{"compound": "Pb2ZnO2Cl2", "space_group": "C2/m", "method": "BEEF-vdW", "lowest optical phonon at the zone centre (negative if imaginary) [cm⁻¹]": 36.87}